First-principles data

PET-OMat-S+D3(BJ) (machine-learned potential) run on rhombohedral Hf2NiPtSi2 [R3m] finished: unit cell volume (hexagonal axes) = 305.9 Å³, number of formula units Z = 3, volume per atom = 16.99 Å³
PBEsol run on tetragonal Au2Ga2Sr [P4/nmm] finished: unit cell volume = 209.0 Å³, number of atoms in the cell = 10, volume per atom = 20.90 Å³
HISS run on tetragonal SiTiV [P4/nmm] finished: volume of the conventional unit cell = 84.18 Å³, number of formula units Z = 2
PET-OMat-S (machine-learned potential) run on Mo2SnGe [R3m] finished: cell volume (hexagonal axes, 12 atoms) = 208.8 Å³
r2SCAN+rVV10 run on KIn2PuBr6 [R3] finished: cell volume (hexagonal axes) = 1102 Å³, number of formula units Z = 3
PET-OMat-S (machine-learned potential) run on tetragonal Co2FeNi [P4mm] finished: volume of the conventional unit cell (Z = 1) = 44.12 Å³, volume per atom = 11.03 Å³
r²SCAN run on Ta2Si [Pnma] finished: unit cell volume (Z = 4) = 194.8 Å³, volume per atom = 16.23 Å³
LDA run on tetradymite-type Sb2SeTe2 finished: cell volume (hexagonal axes, 15 atoms) = 438.5 Å³
r2SCAN+rVV10 run on Cs2NaAsCl6 [Fm-3m] finished: volume of the conventional unit cell (Z = 4) = 1132 Å³
r²SCAN run on trigonal Ir2P2Sr [P3221] finished: cell volume = 278.9 Å³, number of atoms in the cell = 15
r2SCAN+rVV10 run on triclinic C14H20N2S2 [P-1] finished: unit cell volume (Z = 2) = 679.4 Å³
r2SCAN+rVV10 run on monoclinic Cl6H2Pu [C2/c] finished: unit cell volume (36 atoms) = 899.6 Å³
PET-MAD-S 1.6+D3(BJ) (machine-learned potential) run on monoclinic NbO10Ta3 [Pm] finished: conventional cell volume = 192.8 Å³, number of formula units Z = 1
r²SCAN run on orthorhombic Au3Pd4Y [Pmma] finished: unit cell volume = 273.6 Å³, number of formula units Z = 2
PBEsol run on orthorhombic As4B2In3Sb [Imm2] finished: unit cell volume (20 atoms) = 453.9 Å³
r²SCAN run on Yb2InSn2 [P4bm] finished: conventional cell volume = 274.0 Å³, number of atoms in the cell = 10
PBEsol run on hexagonal AuGeLa [P63/mmc] finished: volume of the unit cell (Z = 2) = 139.0 Å³
r²SCAN run on TbGaO3 [Pnma] finished: volume of the unit cell (Z = 4) = 220.6 Å³
PBEsol run on LuCuSi [P63/mmc] finished: conventional cell volume = 101.8 Å³, number of atoms in the cell = 6, volume per atom = 16.96 Å³
PBE run on Hf2CN [Pm] finished: unit cell volume = 146.2 Å³, number of atoms in the cell = 12
r²SCAN run on rhombohedral Ba4P4Pd3Zn [R3] finished: cell volume V (hexagonal axes) = 872.6 Å³, number of atoms in the cell = 36, volume per atom = 24.24 Å³
rMS-RPBEl run on trigonal AuPtSb2 [P-3m1] finished: volume of the conventional unit cell (Z = 1) = 88.55 Å³, volume per atom = 22.14 Å³
PBEsol run on cubic Ni4O8PbTi [F-43m] (remark: not the ground state) finished: cell volume = 606.7 Å³, number of atoms in the cell = 56, volume per atom = 10.83 Å³
SevenNet-0+D3(BJ) (machine-learned potential) run on monoclinic O11SbScTi4 [Cm] finished: volume of the unit cell = 406.8 Å³, number of formula units Z = 2, volume per atom = 11.96 Å³